Computed values

Formula & Space group & System & Method & Remark & Energy relative to the Cm ordering with 50% unlike pairs [meV atom⁻¹] \\
\hline
Ag$_{2}$CdGeSeTe$_{3}$ & Aem2 & Cm order with 42% unlike pairs & OFR2 & doubtful: it includes the strain energy of another functional's geometry & 0.939 \\